{"compound": "MgMnB₄", "space_group": "P6/mmm, hexagonal", "method": "DFT-r2SCAN", "avg. Bader charge (Mg) [e]": 1.68, "avg. Bader charge (Mn) [e]": 1.07, "avg. Bader charge (B) [e]": -0.69}
{"compound": "Rb₄Cu₂BiAs", "space_group": "Amm2, orthorhombic", "method": "r²SCAN+rVV10", "avg. Bader charge (Rb) [e]": 0.71, "avg. Bader charge (Cu) [e]": -0.22, "avg. Bader charge (Bi) [e]": -1.18, "avg. Bader charge (As) [e]": -1.24}
{"compound": "SrIrCu₂", "space_group": "R3m, rhombohedral", "method": "DFT-r2SCAN", "avg. Bader charge (Sr) [e]": 1.39, "avg. Bader charge (Ir) [e]": -1.14, "avg. Bader charge (Cu) [e]": -0.12}
{"compound": "Y₆Si₂SbTe₃", "space_group": "C2/m, monoclinic", "method": "r²SCAN+rVV10", "avg. Bader charge (Y) [e]": 1.72, "avg. Bader charge (Si) [e]": -2.16, "avg. Bader charge (Sb) [e]": -1.79, "avg. Bader charge (Te) [e]": -1.41}
{"compound": "Pd₃Pt₃Al₂", "space_group": "Pmmm, orthorhombic", "method": "DFT-r2SCAN", "avg. Bader charge (Pd) [e]": -0.39, "avg. Bader charge (Pt) [e]": -0.94, "avg. Bader charge (Al) [e]": 2.00}
{"compound": "Ba4Pt3Cu", "space_group": "Pmm2", "method": "DFT-r2SCAN", "avg. Bader charge (Ba) [e]": 1.19, "avg. Bader charge (Pt) [e]": -1.37, "avg. Bader charge (Cu) [e]": -0.65}
{"compound": "ErMg2", "space_group": "P63/mmc", "method": "DFT-r2SCAN", "avg. Bader charge (Er) [e]": 0.87}
{"compound": "C₁₃H₁₃BrN₂O₅", "space_group": "P2₁, monoclinic", "method": "r²SCAN+rVV10", "avg. Bader charge (C) [e]": 0.30, "avg. Bader charge (H) [e]": 0.13, "avg. Bader charge (O) [e]": -0.92, "avg. Bader charge (N) [e]": -0.43, "avg. Bader charge (Br) [e]": -0.10}
{"compound": "Ca₃Fe₆Sn₂O₁₆", "space_group": "Pm, monoclinic", "method": "r²SCAN+U", "avg. Bader charge (Ca) [e]": 1.57, "avg. Bader charge (Fe) [e]": 1.90, "avg. Bader charge (Sn) [e]": 2.53, "avg. Bader charge (O) [e]": -1.32}
{"compound": "La₂Cu₄SnGe₃", "space_group": "P4̄m2, tetragonal", "method": "DFT-r2SCAN", "avg. Bader charge (La) [e]": 1.54, "avg. Bader charge (Cu) [e]": -0.30, "avg. Bader charge (Sn) [e]": -0.09, "avg. Bader charge (Ge) [e]": -0.60}
{"compound": "Y₂MgZn₃Ga₄", "space_group": "P4̄m2, tetragonal", "method": "DFT-r2SCAN", "avg. Bader charge (Y) [e]": 1.65, "avg. Bader charge (Mg) [e]": 1.53, "avg. Bader charge (Zn) [e]": -0.48, "avg. Bader charge (Ga) [e]": -0.84}
{"compound": "Zr₆RuPd", "space_group": "I4/mmm, tetragonal", "method": "DFT-r2SCAN", "avg. Bader charge (Zr) [e]": 0.60, "avg. Bader charge (Ru) [e]": -1.81, "avg. Bader charge (Pd) [e]": -1.51}
{"compound": "CoSCl", "space_group": "C2/m, monoclinic", "method": "r²SCAN+rVV10", "avg. Bader charge (Co) [e]": 0.88, "avg. Bader charge (S) [e]": -0.37, "avg. Bader charge (Cl) [e]": -0.50}
{"compound": "rhombohedral PbNb₂O₆", "space_group": "R3m, rhombohedral", "method": "DFT-r2SCAN", "avg. Bader charge (Pb) [e]": 1.47, "avg. Bader charge (Nb) [e]": 2.88, "avg. Bader charge (O) [e]": -1.20}
{"compound": "La2MgNi4Ga3", "space_group": "P-4m2", "method": "DFT-r2SCAN", "avg. Bader charge (La) [e]": 1.47, "avg. Bader charge (Mg) [e]": 1.45, "avg. Bader charge (Ni) [e]": -0.87, "avg. Bader charge (Ga) [e]": -0.31}
{"compound": "SrNi2Rh", "space_group": "Pmmn", "method": "DFT-r2SCAN", "avg. Bader charge (Sr) [e]": 1.37, "avg. Bader charge (Ni) [e]": -0.30, "avg. Bader charge (Rh) [e]": -0.78}
{"compound": "Ca3Pd2", "space_group": "R-3", "method": "DFT-r2SCAN", "avg. Bader charge (Ca) [e]": 1.27, "avg. Bader charge (Pd) [e]": -1.90}
{"compound": "CsLu(SeO₄)₂", "space_group": "P3̄, trigonal", "method": "DFT-r2SCAN", "avg. Bader charge (Cs) [e]": 0.92, "avg. Bader charge (Lu) [e]": 2.33, "avg. Bader charge (Se) [e]": 3.03, "avg. Bader charge (O) [e]": -1.16}
{"compound": "Y₄AlS₃", "space_group": "Cmmm, orthorhombic", "method": "DFT-r2SCAN", "avg. Bader charge (Y) [e]": 1.67, "avg. Bader charge (Al) [e]": -1.80, "avg. Bader charge (S) [e]": -1.63}
{"compound": "KCO", "space_group": "I4/mmm, tetragonal", "method": "DFT-r2SCAN", "avg. Bader charge (K) [e]": 0.85, "avg. Bader charge (C) [e]": 0.46, "avg. Bader charge (O) [e]": -1.32}
{"compound": "CaLaPd₂Zn₂", "space_group": "P3̄m1, trigonal", "method": "DFT-r2SCAN", "avg. Bader charge (Ca) [e]": 1.39, "avg. Bader charge (La) [e]": 1.53, "avg. Bader charge (Pd) [e]": -1.24, "avg. Bader charge (Zn) [e]": -0.22}
{"compound": "Sc₆As₃TeSe₂", "space_group": "C2/m, monoclinic", "method": "DFT-r2SCAN", "avg. Bader charge (Sc) [e]": 1.63, "avg. Bader charge (As) [e]": -1.85, "avg. Bader charge (Te) [e]": -1.33, "avg. Bader charge (Se) [e]": -1.45}
{"compound": "CsCaIrCl₆", "space_group": "P312, trigonal", "method": "r²SCAN+rVV10", "avg. Bader charge (Cs) [e]": 0.90, "avg. Bader charge (Ca) [e]": 1.59, "avg. Bader charge (Ir) [e]": 1.06, "avg. Bader charge (Cl) [e]": -0.59}
{"compound": "AgTeOF₃", "space_group": "P4₂/n, tetragonal", "method": "DFT-r2SCAN", "avg. Bader charge (Ag) [e]": 0.81, "avg. Bader charge (Te) [e]": 2.61, "avg. Bader charge (O) [e]": -1.18, "avg. Bader charge (F) [e]": -0.75}
{"compound": "Cu2ZnSiSe4", "space_group": "I-4", "method": "DFT-r2SCAN", "avg. Bader charge (Cu) [e]": 0.42, "avg. Bader charge (Zn) [e]": 0.82, "avg. Bader charge (Si) [e]": 2.08, "avg. Bader charge (Se) [e]": -0.94}
{"compound": "CrIr2Pt", "space_group": "P4/mmm", "method": "DFT-r2SCAN", "avg. Bader charge (Cr) [e]": 1.16, "avg. Bader charge (Ir) [e]": -0.33, "avg. Bader charge (Pt) [e]": -0.50}
{"compound": "La₂MgAl₂", "space_group": "Cmmm, orthorhombic", "method": "DFT-r2SCAN", "avg. Bader charge (La) [e]": 1.06, "avg. Bader charge (Mg) [e]": -0.04, "avg. Bader charge (Al) [e]": -1.04}
{"compound": "CuNb(PO₄)₂", "space_group": "P2₁/m, monoclinic", "method": "DFT-r2SCAN", "avg. Bader charge (Cu) [e]": 0.93, "avg. Bader charge (Nb) [e]": 2.85, "avg. Bader charge (P) [e]": 3.87, "avg. Bader charge (O) [e]": -1.44}
{"compound": "SrCaMg2", "space_group": "P4/mmm", "method": "DFT-r2SCAN", "avg. Bader charge (Sr) [e]": 1.14, "avg. Bader charge (Ca) [e]": 1.20, "avg. Bader charge (Mg) [e]": -1.17}
{"compound": "CsYbI₃", "space_group": "Pnma, orthorhombic", "method": "r²SCAN+rVV10", "avg. Bader charge (Cs) [e]": 0.83, "avg. Bader charge (Yb) [e]": 1.48, "avg. Bader charge (I) [e]": -0.77}
{"compound": "ScPt5Ga", "space_group": "P4/mmm", "method": "DFT-r2SCAN", "avg. Bader charge (Sc) [e]": 1.73, "avg. Bader charge (Pt) [e]": -0.51, "avg. Bader charge (Ga) [e]": 0.85}
{"compound": "SrYAl₆", "space_group": "Pmm2, orthorhombic", "method": "DFT-r2SCAN", "avg. Bader charge (Sr) [e]": 1.23, "avg. Bader charge (Y) [e]": 1.46, "avg. Bader charge (Al) [e]": -0.45}